{"compound": "RbKZnO2", "space_group": "I4mm", "method": "MACE-MPA-0 (machine-learned potential)", "lowest optical phonon at the zone centre (negative if imaginary) [cm⁻¹]": 67.10}